First-principles data

With r2SCAN+rVV10, we obtain for Ba$_4$AsP$_2$ (I-42d, no. 122) a nearest neighbours (Ba–P) of 3.23 Å and a nearest neighbours (Ba–As) of 3.28 Å.